When Ge1 In2 Ni3 (space group No. 191) (-2.4% (11-20) biaxial strain) is calculated with HSE06, the electronic density of states near the Fermi level (within about 0.2 eV) is 0.363 states/eV per atom, the strain energy is 8.556 meV atom⁻¹ and the average in-plane stress (σxx + σyy)/2 (tensile > 0) is -3.696 GPa.
When Co1 Ge8 Y4 (space group No. 25) is calculated with r2SCAN, the magnetic moment per atom is 0.00 μB per atom.
When a Ge0.875Si0.125/GaSb0.6875P0.3125 heterostructure on a (110) In0.232Ga0.768As substrate is calculated with HSE06 + SOC, the valence band step from the second layer to the first layer is -0.0269 eV, the calculated band gap Eg of the first layer is 0.416 eV and the calculated band gap Eg of the second layer is 0.725 eV.
We ran r2SCAN with HSE06 band edges on a W3Mo/amorphous ZrO2 stack (remark: a learned potential made the glass; doubtful) and found that its p-type SBH is 3.869 eV.
When Au2 S1 Te1 (space group No. 8) is calculated with r2SCAN + SOC (remark: The undoped crystal's own electrons and holes change the coefficient by 10 μV/K or more up to 10²⁰ per cm³ at 300 K, up to 10²¹ at 600 K and up to 10²¹ at 900 K, and the second set's often at heavier doping and lower temperature too. Those values, of which some even have their sign reversed, hang on the overlap, and on giving electrons and holes the same relaxation time. r2SCAN can close a real gap. HSE06 gives these bands no gap), the smallest principal value of intrinsic σ/τ at 300 K is 7.7 ×10¹⁸ per Ω m s, the smallest principal value of intrinsic σ/τ at 600 K is 9.1 ×10¹⁸ per Ω m s and the smallest principal value of intrinsic σ/τ at 900 K is 11 ×10¹⁸ per Ω m s.
When Br1 Cl2 I1 Mn2 (space group No. 160) (+1% uniaxial deformation along [0001]) is calculated with r2SCAN+rVV10, the hole conductivity effective mass (directional harmonic mean) is 0.642 m₀, the max. atomic spin moment ms is 4.536 μB, the strain energy is 0.122 meV atom⁻¹ and the uniaxial stress (tension positive) is 0.213 GPa.
We ran PET-MAD-S 1.6 (machine-learned potential) on Hf2 N3 Ru1 (space group No. 71) and found that its min. optical phonon freq. at Γ (imag. as negative) is -131.5 cm-1.
When Al1 Cu1 Sr2 (space group No. 160) (with the lattice vectors of Sr2PtAl) is calculated with HSE06, the min. optical phonon freq. at Γ (imag. as negative) is 66.14 cm-1.